| crystal | space group | theory | result |
|---|---|---|---|
| InGa2Al3P6 | P31m, No. 157 | GFN1-xTB (tight binding) | volume of the unit cell (Z = 1) 268.9 Å³ |
| GaAlNP | P3m1, No. 156 | DFT-r2SCAN | volume of the unit cell 121.6 Å³; number of formula units Z 2 |
| Ta2GaB | R3m, No. 160 | DFT-PBEsol | volume of the unit cell (hexagonal axes, 12 atoms) 175.9 Å³ |
| LuSc5Se4Te4 | P-1, No. 2 | DFT-PBEsol | volume of the unit cell 354.2 Å³; number of atoms in the cell 14; volume per atom 25.30 Å³ |
| Cu5Sn3 | P-6m2, No. 187 | DFT-PBE | volume of the unit cell 139.3 Å³; number of atoms in the cell 8; volume per atom 17.41 Å³ |
| Zn4Te3S | Cm | Stillinger-Weber (force field) | volume of the unit cell 417.5 Å³; number of formula units Z 2; volume per atom 26.09 Å³ |
| ScRe2O6 | P42/mnm, No. 136 | DFT-r2SCAN | volume of the unit cell (18 atoms) 204.7 Å³ |
| Na2Sr3V2F12 | C2/m | r2SCAN+U | volume of the unit cell (38 atoms) 585.6 Å³ |
| NaH2I | Pmmn, No. 59 | MACE-MPA-0 (machine-learned potential) | volume of the unit cell 231.1 Å³; number of formula units Z 2; volume per atom 28.89 Å³ |
| Sc3InS6 | R3 | MACE-MPA-0 (machine-learned potential) | volume of the unit cell (hexagonal axes) 647.4 Å³; number of formula units Z 3 |
| ordered GaSb0.75P0.25 | P-43m, No. 215 | SevenNet-l3i5 (machine-learned potential) | volume of the unit cell (8 atoms) 216.3 Å³; volume per atom 27.03 Å³ |
| Cs2ZnCl4 | I4/mmm, No. 139 | DFT-r2SCAN | volume of the unit cell (Z = 2) 435.9 Å³; volume per atom 31.13 Å³ |
| Heusler CeCu2In | - | DFT-r2SCAN | volume of the unit cell (Z = 4) 306.6 Å³ |
| Pt2SnVSe6 | Pnnm, No. 58 | r2SCAN+rVV10 | volume of the unit cell 1725 Å³; number of atoms in the cell 80; volume per atom 21.56 Å³ |
| TaTe2 | P63/mmc, No. 194 | DFT (LDA) | volume of the unit cell (6 atoms) 152.1 Å³ |
| GdPdTe | F-43m, No. 216 | DFT-PBE | volume of the unit cell 304.3 Å³; number of formula units Z 4 |
| Mo2S2SeTe | P3m1, No. 156 | PBE+D3(BJ) | volume of the unit cell 116.1 Å³; number of formula units Z 1; volume per atom 19.34 Å³ |
| B3As2Sb | Imm2, No. 44 | PET-OMat-S (machine-learned potential) | volume of the unit cell 184.4 Å³; number of formula units Z 2; volume per atom 15.37 Å³ |
| Sc3Fe7Cu2 | R-3m, No. 166 | DFT-r2SCAN | volume of the unit cell (hexagonal axes) 514.1 Å³; number of formula units Z 3 |
| MoOsB4 | Pmma, No. 51 | DFT-r2SCAN | volume of the unit cell (Z = 2) 109.9 Å³ |
| ZrSiS4 | I41/amd, No. 141 | MS-B86bl | volume of the unit cell 518.3 Å³; number of atoms in the cell 24 |
| KBaHfTaO6 | F-43m, No. 216 | DFT-r2SCAN | volume of the unit cell 547.6 Å³; number of atoms in the cell 40 |
| NdPO4 | P6222 | DFT-r2SCAN | volume of the unit cell 279.4 Å³; number of formula units Z 3 |
| alpha-GaF3 | - | MACE-MPA-0 (a learned potential that was trained on PBE), at its own relaxed structure and not DFT's | volume of the unit cell (hexagonal axes, Z = 6) 299.3 Å³ |
| LaRh2In | Fm-3m, No. 225 | DFT-PBE | volume of the unit cell (Z = 4) 320.5 Å³ |
| K4(O2)Br2 | I4/mmm, No. 139 | r2SCAN+rVV10 | volume of the unit cell 440.2 Å³; number of atoms in the cell 16 |
| MgCd3O4 | Amm2 | PET-MAD-S 1.6 (machine-learned potential) | volume of the unit cell (16 atoms) 251.3 Å³ |
| Zn16Si16CSb31 | C2, No. 5 | HSEsol | volume of the unit cell 3342 Å³; number of formula units Z 2 |
| Ba3Sr4Ge13 | P21/m | DFT-PBEsol | volume of the unit cell (40 atoms) 1039 Å³ |
| KNa2Y3Hg4 | P4/nmm | r2SCAN+rVV10 | volume of the unit cell (20 atoms) 632.6 Å³ |
| ScSF | Pmmn, No. 59 | optB86b-vdW | volume of the unit cell 111.2 Å³; number of formula units Z 2 |
| huntite-type GdCr3(BO3)4 | - | r2SCAN+U | volume of the unit cell (hexagonal axes, 60 atoms) 586.2 Å³ |